First-principles data

We ran PET-OMat-S (machine-learned potential) on Ga1 In4 P5 [No. 82] and found that its unit-cell volume is 504.1 Å³ and its number of formula units Z is 2.
We ran r2SCAN+rVV10 on Be3Ga7AlI16 [P1] and found that its unit-cell volume (Z = 1) is 954.5 Å³.
When Ag1 Mg1 Y1 Zn1 [No. 216] is calculated with DFT (r2SCAN), the unit-cell volume (Z = 4) is 325.8 Å³ and the volume per atom is 20.36 Å³.
When Al2 As4 Ga1 In2 P1 [No. 8] is calculated with DFT (PBE), the unit-cell volume is 503.3 Å³ and the number of atoms in the cell is 20.
When PaUCo2 [P213] is calculated with DFT (r2SCAN), the unit-cell volume is 256.6 Å³ and the number of atoms in the cell is 16.
When Cd1 Li4 Mg2 Nb2 S9 [No. 12] is calculated with DFT (r2SCAN), the unit-cell volume (Z = 2) is 636.5 Å³.
We ran DFT (r2SCAN) on Cl2 Cs1 Hg1 N1 O3 [No. 194] and found that its unit-cell volume (Z = 2) is 348.4 Å³.
When Cd4 S1 Se1 Te2 [No. 6] is calculated with MACE-MPA-0 (machine-learned potential), the unit-cell volume (8 atoms) is 259.5 Å³.
When Ca1 Ni1 O12 P4 [No. 15] is calculated with r2SCAN+U, the unit-cell volume is 913.0 Å³ and the number of formula units Z is 4.
When Ta5Zn [P-62m] is calculated with hybrid DFT (HSE06), the unit-cell volume (Z = 1) is 107.4 Å³ and the volume per atom is 17.89 Å³.
We ran DFT (PBEsol) on rock-salt silicon carbide [No. 225] and found that its unit-cell volume (Z = 4) is 65.75 Å³.
We ran PET-OMat-S (machine-learned potential) on As4 Be1 Ge2 Hg1 [No. 121] and found that its unit-cell volume is 370.7 Å³ and its number of formula units Z is 2.